According to r²SCAN+U, CuTiO3 (P21/c) has a volume of the unit cell of 205.0 Å³ and a number of formula units Z of 4.